formula & space group & case & functional & remark & result \\
\hline
Zr3NiN & Cmcm, #63 & - & r²SCAN & - & bare Drude plasma energy 3.30 eV; lowest unscreened intraband plasma energy over electric-field directions 2.76 eV; lowest plasmon frequency 16.58 eV; localised surface plasmon Q factor (−ε1/ε2) for 633 nm light 0.20; absorptance averaged over the solar spectrum in the opaque limit 45 %; luminous transmittance of a 10 nm thick film 30 % \\
RuAsTe & P21/c & electrons & r2SCAN+SOC & The undoped crystal's own electrons and holes change the coefficient by 10 μV/K or more up to 10¹⁸ per cm³ at 900 K, and the second set's often at heavier doping and lower temperature too. Those values hang on the gap, and on giving electrons and holes the same relaxation time. r2SCAN usually makes a gap too narrow. HSE06 gives these bands a gap of 1.60 eV & S (600 K, doping 1e+18 cm⁻³) -666 uV/K; S (600 K, doping 1e+19 cm⁻³) -468 uV/K; S (600 K, doping 1e+20 cm⁻³) -278 uV/K; S (600 K, doping 1e+21 cm⁻³) -114 uV/K \\
Ca3N2 & P-3m1 & - & PET-MAD-S 1.6 (machine-learned potential) & - & average volume per atom 17.3 Å3/atom \\
Mn3Co5 & Cmmm, #65 & - & r²SCAN & - & C11 306 GPa; C12 136 GPa; C13 138 GPa; C22 356 GPa; C23 84.5 GPa; C33 360 GPa \\
SrCa3Cu & Pm-3m & - & r2SCAN+rVV10 & - & average volume per atom 38.4 Å3/atom \\
HgF & I4/mmm & at 4 GPa & LDA & - & theoretical minimum direct band gap 2.406 eV \\
CaNb2O6 & C2/m, #12 & temperature: 600 K & r²SCAN & - & lattice thermal conductivity along the a axis 3.2 W/(m·K); lattice contribution to the b-axis thermal conductivity 5.1 W/(m·K); κph ∥ c 2.4 W/(m·K) \\
Rb2SeBr2Cl4 & I4/mmm, #139 & - & r2SCAN+rVV10 & - & effective mass of conduction electrons within the a–b plane 0.58 m_e; effective electron mass in the c direction 0.36 m_e \\
Y4C2TeS & P-6m2, #187 & - & r²SCAN & - & bulk modulus B 100 GPa \\
LaAc5P6 & C2/m, #12 & - & r2SCAN+rVV10 & - & average QTAIM atomic volume of La 23.1 Å³; average QTAIM atomic volume of Ac 26.1 Å³; average QTAIM atomic volume of P 35.5 Å³ \\
FePdAgAu & P4mm, #99 & - & r2SCAN+SOC & - & Au orbital magnetic moment (spin quantization axis along c) 0.019 μ_B; orbital moment per Au atom (M ∥ a) 0.029 μ_B \\
La11Mn3C18 & R-3, #148 & - & r²SCAN & - & formation energy relative to the convex hull 0.0 meV per atom; atomisation energy per atom 6.32 eV/atom; density 5.93 g/cm3 \\
MgGa2Se2S2 & R-3m, #166 & - & HSE06 & - & theoretical bandgap 2.38 eV \\
Y2NpO6 & P42/mnm, #136 & - & r²SCAN & - & effective mass of electrons 5.30 m_e \\
rhombohedral S & R-3, #148 & +2.25% biaxial strain parallel to (0001), zero out-of-plane strain & DSH & - & theoretical minimum direct band gap 4.516 eV \\
Mg3TiO2(BO3)2 & Pmc21, #26 & - & r²SCAN & - & C11 244 GPa; C12 91.8 GPa; C13 72.8 GPa; C22 272 GPa; C23 88.9 GPa; C33 307 GPa \\
Na2Bi4O7 & C2/c, #15 & - & G0W0 from HSE06 & - & minimum direct energy gap Eg from HSE06-based G₀W₀ 4.67 eV; excess of the smallest direct quasiparticle bandgap over the fundamental one in one-shot GW from HSE06 0.00 eV \\
ordered PbS0.8Te0.2 & I-4m2, #119 & - & HSE06 & - & lowest optical-branch frequency at the BZ center (negative for an imaginary mode) -39.49 cm-1 \\
Er2TeS2 & Immm, #71 & - & HSE06+D3 & 4f levels left out & theoretical direct band gap 2.78 eV; theoretical energy gap including spin-orbit interaction 2.24 eV \\
La2Ag3Zn & Pmm2, #25 & - & r²SCAN & - & n(Zn 3d) per atom summed over filled states 9.9; barycentre of the filled part of the Zn 3d band referenced to the Fermi energy -7.33 eV \\
TaRh2Al & - & (110) film, about 10 Å thick, with Sn for the outermost Al & PBEsol & - & mean nearest-neighbour distance 2.597 Å; thickness between the outermost atoms 9.127 Å; shortest interatomic distance between a substituted site and the remainder of the film 2.698 Å \\
ilmenite LiNbO3 & - & - & r²SCAN & - & constant-volume specific heat capacity at 298 K 0.638 J/g·K \\
VMoP2 & P-3m1 & - & r²SCAN & - & ε2^inter(3 eV) 18; ε2^inter(5 eV) 13 \\
Ba2GeTe2Se2 & Pnma, #62 & - & HSE06 & - & theoretical bandgap 1.82 eV \\